We ran PET-OMAD-S (machine-learned potential) on Ta8ZrNb3 (space group C2/m) and found that its atomic volume is 17.9 Å3/atom.
When C16H11BrCl2O2 (space group P-1) is calculated with r2SCAN+rVV10, the shortest C–H bond length is 1.08 Å, the shortest C–O bond length is 1.23 Å, the shortest C–C bond length is 1.35 Å, the shortest C–Cl bond length is 1.73 Å and the shortest C–Br bond length is 1.90 Å.
We ran HSE06 on Cd2Hg2BeS5 (space group Imm2) and found that its theoretical minimum direct band gap is 1.438 eV.
We ran r2SCAN on Au2Ag2PtPd2 (space group C2/m) and found that its atomic volume is 16.3 Å3/atom.
We ran AM05 on CuAs2O4 (copper(II) metaarsenite) (space group P42/mbc) and found that its compression modulus is 13 GPa.
We ran r2SCAN+rVV10 on AsTe2 (space group P-3m1) and found that its theoretical E_gap is 0.00 eV.
When NaC4N3 (sodium tricyanomethanide) (space group P-1) is calculated with r2SCAN shifted to the HSE06 gap, the zero-frequency electronic refractive index is 1.67, the optical dielectric constant is 2.80, the refractive index at 589 nm is 1.71, the static electronic birefringence is 0.409, the 589 nm birefringence is 0.446 and the νd is 28.
We ran PET-OMat-S (machine-learned potential) on the (100) surface of AgSn4Sb5 (space group I4/mmm) (8.5 Å film) and found that its surface energy per unit area is 0.26 J/m2.
We ran optB88-vdW on PtSnTiSe6 (space group P312) (remark: without LO-TO splitting) and found that its highest-frequency Γ mode without LO–TO splitting is 220 cm⁻¹.
When LaNi2B2C (lanthanum nickel borocarbide) (space group I4/mmm) is calculated with r2SCAN, the Re(ε) at 633 nm is 7.0 and the absorptive part ε2 of the complex permittivity for 633 nm light is 23.
When In3TaTi4 (space group I4/mmm) is calculated with r2SCAN, the Ti 3d electron count per atom (filled states) is 2.9, the occupied Ti 3d band centre relative to EF is -1.33 eV, the Ta 5d electron count per atom (filled states) is 4.2, the occupied Ta 5d band centre relative to EF is -1.38 eV, the In 5s electron count per atom (filled states) is 1.1 and the occupied In 5s band centre relative to EF is -6.31 eV.
We ran r2SCAN on BiPd12Ca3 (space group P4/mmm) and found that its imaginary dielectric function ε2 (interband only) at 0.5 eV is 67, its imaginary dielectric function ε2 (interband only) at 0.75 eV is 41, its imaginary dielectric function ε2 (interband only) at 1 eV is 31, its imaginary dielectric function ε2 (interband only) at 1.25 eV is 26, its imaginary dielectric function ε2 (interband only) at 1.5 eV is 24 and its imaginary dielectric function ε2 (interband only) at 2 eV is 22.